At the r2SCAN+U+rVV10 level, VFr₂Cl₆ [I4/mmm, #139] (temp. 300 K) shows a wavenumber below which vibrational modes carry 50% of the heat current of 25 cm⁻¹ and a wavenumber below which vibrational modes carry 90% of the heat current of 42 cm⁻¹. At the r2SCAN+rVV10 level, NdTlTe₂ [R3̄m, #166] (temp. 300 K) shows a wavenumber below which vibrational modes carry 50% of the heat current of 27 cm⁻¹ and a wavenumber below which vibrational modes carry 90% of the heat current of 106 cm⁻¹. According to r2SCAN, SnAg₂BaS₄ [I222, #23] (temp. 300 K) has a wavenumber below which vibrational modes carry 50% of the heat current of 23 cm⁻¹ and a wavenumber below which vibrational modes carry 90% of the heat current of 106 cm⁻¹. According to r2SCAN+U, dwornikite (NiSO₄·H₂O) (temp. 300 K) has a wavenumber below which vibrational modes carry 50% of the heat current of 71 cm⁻¹. At the r2SCAN level, WZn₂MgO₆ [R3, #146] (temp. 300 K) shows a wavenumber below which vibrational modes carry 50% of the heat current of 48 cm⁻¹ and a wavenumber below which vibrational modes carry 90% of the heat current of 234 cm⁻¹. According to r2SCAN, Ca4SiP4 [P42/nmc] (at 600 K) has a wavenumber below which vibrational modes carry 50% of the heat current of 60 cm⁻¹ and a wavenumber below which vibrational modes carry 90% of the heat current of 157 cm⁻¹. At the r2SCAN level, CdLu₂S₄ [Fd3̄m, #227] (temp. 300 K) shows a wavenumber below which vibrational modes carry 50% of the heat current of 28 cm⁻¹ and a wavenumber below which vibrational modes carry 90% of the heat current of 85 cm⁻¹. According to r2SCAN, Sr₂CuB₂O₆ [C2/m, #12] (temp. 300 K) has a wavenumber below which vibrational modes carry 50% of the heat current of 70 cm⁻¹ and a wavenumber below which vibrational modes carry 90% of the heat current of 212 cm⁻¹. According to r2SCAN, AlF₃ [Im3̄, #204] (temp. 300 K) has a wavenumber below which vibrational modes carry 50% of the heat current of 175 cm⁻¹ and a wavenumber below which vibrational modes carry 90% of the heat current of 427 cm⁻¹. According to r2SCAN, NbO2 [I41/a] (at 300 K) has a wavenumber below which vibrational modes carry 50% of the heat current of 80 cm⁻¹ and a wavenumber below which vibrational modes carry 90% of the heat current of 206 cm⁻¹. At the r2SCAN level, rhombohedral BiAlO3 [R3c] (at 300 K) shows a wavenumber below which vibrational modes carry 50% of the heat current of 54 cm⁻¹ and a wavenumber below which vibrational modes carry 90% of the heat current of 301 cm⁻¹. According to r2SCAN, RuLaSr₂O₆ [P2₁/c, #14] (temp. 300 K) has a wavenumber below which vibrational modes carry 50% of the heat current of 51 cm⁻¹ and a wavenumber below which vibrational modes carry 90% of the heat current of 156 cm⁻¹. According to r2SCAN, CrY₆Si₂S₁₄ [P1, #1] (temp. 300 K) has a wavenumber below which vibrational modes carry 50% of the heat current of 44 cm⁻¹ and a wavenumber below which vibrational modes carry 90% of the heat current of 95 cm⁻¹. According to r2SCAN+rVV10, Ba3GaS4Cl [Pnma] (at 300 K) has a wavenumber below which vibrational modes carry 50% of the heat current of 31 cm⁻¹ and a wavenumber below which vibrational modes carry 90% of the heat current of 90 cm⁻¹. At the r2SCAN+U level, MnAs2O4 [P42/mbc] (at 300 K) shows a wavenumber below which vibrational modes carry 50% of the heat current of 49 cm⁻¹ and a wavenumber below which vibrational modes carry 90% of the heat current of 235 cm⁻¹. According to r2SCAN, scheelite-type VLuO₄ (temp. 600 K) has a wavenumber below which vibrational modes carry 50% of the heat current of 64 cm⁻¹ and a wavenumber below which vibrational modes carry 90% of the heat current of 316 cm⁻¹. According to r2SCAN, La2O2(O2) [C2/m] (at 300 K) has a wavenumber below which vibrational modes carry 50% of the heat current of 76 cm⁻¹ and a wavenumber below which vibrational modes carry 90% of the heat current of 170 cm⁻¹. According to r2SCAN+rVV10, InSb-IV [Cmcm, #63] (temp. 300 K) has a wavenumber below which vibrational modes carry 50% of the heat current of 46 cm⁻¹ and a wavenumber below which vibrational modes carry 90% of the heat current of 91 cm⁻¹. According to r2SCAN+U, LaNiO₄ [P1̄, #2] (temp. 300 K) has a wavenumber below which vibrational modes carry 50% of the heat current of 70 cm⁻¹ and a wavenumber below which vibrational modes carry 90% of the heat current of 205 cm⁻¹. According to r2SCAN, In₃YS₆ [P2₁/m, #11] (temp. 600 K) has a wavenumber below which vibrational modes carry 50% of the heat current of 38 cm⁻¹ and a wavenumber below which vibrational modes carry 90% of the heat current of 127 cm⁻¹. According to r2SCAN+rVV10, Bi₂Ca₂Se₅ [P3̄m1, #164] (temp. 300 K) has a wavenumber below which vibrational modes carry 50% of the heat current of 37 cm⁻¹ and a wavenumber below which vibrational modes carry 90% of the heat current of 113 cm⁻¹. According to r2SCAN+rVV10, ZnErRbTe₃ [Cmcm, #63] (temp. 300 K) has a wavenumber below which vibrational modes carry 50% of the heat current of 33 cm⁻¹ and a wavenumber below which vibrational modes carry 90% of the heat current of 81 cm⁻¹. At the r2SCAN+U+rVV10 level, CrI3 [R-3] (at 300 K) shows a wavenumber below which vibrational modes carry 50% of the heat current of 33 cm⁻¹ and a wavenumber below which vibrational modes carry 90% of the heat current of 85 cm⁻¹. According to r2SCAN, L1₁-ordered CuPt (temp. 600 K) has a wavenumber below which vibrational modes carry 50% of the heat current of 72 cm⁻¹ and a wavenumber below which vibrational modes carry 90% of the heat current of 140 cm⁻¹. At the r2SCAN level, Gd11Y5O24 [C2] (at 600 K) shows a wavenumber below which vibrational modes carry 50% of the heat current of 49 cm⁻¹ and a wavenumber below which vibrational modes carry 90% of the heat current of 98 cm⁻¹. According to r2SCAN, ZrRhSb [F-43m] (at 600 K) has a wavenumber below which vibrational modes carry 50% of the heat current of 86 cm⁻¹ and a wavenumber below which vibrational modes carry 90% of the heat current of 160 cm⁻¹. At the r2SCAN level, CdCu₂SiSe₂S₂ [Fmm2, #42] (temp. 300 K) shows a wavenumber below which vibrational modes carry 50% of the heat current of 29 cm⁻¹ and a wavenumber below which vibrational modes carry 90% of the heat current of 63 cm⁻¹. At the r2SCAN level, CsH₂AsO₄ [Fdd2, #43] (temp. 300 K) shows a wavenumber below which vibrational modes carry 50% of the heat current of 32 cm⁻¹ and a wavenumber below which vibrational modes carry 90% of the heat current of 308 cm⁻¹. At the r2SCAN+rVV10 level, MnCsP [P4/nmm, #129] (temp. 300 K) shows a wavenumber below which vibrational modes carry 50% of the heat current of 43 cm⁻¹ and a wavenumber below which vibrational modes carry 90% of the heat current of 155 cm⁻¹. According to r2SCAN, PdFeZr₂Sb₂ [I4̄2d, #122] (temp. 600 K) has a wavenumber below which vibrational modes carry 50% of the heat current of 68 cm⁻¹ and a wavenumber below which vibrational modes carry 90% of the heat current of 147 cm⁻¹. At the r2SCAN level, BeCdS₂ [Pmc2₁, #26] (temp. 600 K) shows a wavenumber below which vibrational modes carry 50% of the heat current of 43 cm⁻¹ and a wavenumber below which vibrational modes carry 90% of the heat current of 180 cm⁻¹. According to r2SCAN, MgCu₂SiTeSe₃ [Cm, #8] (temp. 300 K) has a wavenumber below which vibrational modes carry 50% of the heat current of 29 cm⁻¹ and a wavenumber below which vibrational modes carry 90% of the heat current of 73 cm⁻¹.